First-principles data

According to r2SCAN+SOC, CaSnPbTe₃ (Imm2, No. 44) (remark: doubtful) has a hole effective mass (harmonic mean over directions) of 0.152 m0.
According to r²SCAN, Eu₃Zn₂Sb₃O₁₄ (R-3m, No. 166) has a net magnetic moment μ of 0.82 Bohr magnetons per atom.
At the r2SCAN+U level, NaIn₂UI₆ (R3, No. 146) shows an onset of opposite-spin states below the top of the valence band of 0.71 eV and a width of the fully spin-polarized energy window above the CBM of 0.37 eV.
At the r2SCAN+rVV10 level, Cmcm ZrSi2(010) on Pnnm FeP2(101) shows a shortest interfacial contact distance of 2.50 Å and a dipole-induced potential shift at the interface of -1.57 eV.
At the BEEF-vdW level, ScAgAu (I4mm, No. 107) shows an elastic modulus C13 of 63.92 GPa, an elastic modulus C33 of 162.0 GPa, an elastic modulus C44 of 48.17 GPa and a Poisson's ratio νH in the Hill approximation of 0.313.
According to HSE06, Ca₂Pt₂Cd (Immm, No. 71) has a ΔEf of -0.88 eV/atom.
At the r²SCAN level, YPtCuAl₂ (I4mm, No. 107) shows a spectral reflectance R(λ) at 450 nm of 49 %, a spectral reflectance R(λ) at 550 nm of 60 %, a spectral reflectance R(λ) at 633 nm of 66 % and a spectral reflectance R(λ) at 650 nm of 69 %.
At the HSE06 level, CdHgZn₂S₄ (I-4, No. 82) shows a calculated minimum direct band gap of 2.057 eV.